First-principles data

TaMn2Ga (space group P4/mmm) by DFT-PBEsol -> cell volume 52.12 Å³, number of atoms in the cell 4
Hg₃CdSe₂Te₂ (space group Cmm2) by PET-MAD-S 1.6+D3(BJ) (machine-learned potential) -> unit cell volume 509.3 Å³, number of atoms in the cell 16
K2NaAlP2 (space group Ibam) by PET-OMat-S (machine-learned potential) -> volume of the conventional unit cell 618.6 Å³, number of formula units Z 4
IrB₄ (space group R3̄m) by DFT-PBEsol -> unit cell volume (hexagonal axes) 124.2 Å³, number of atoms in the cell 15, volume per atom 8.277 Å³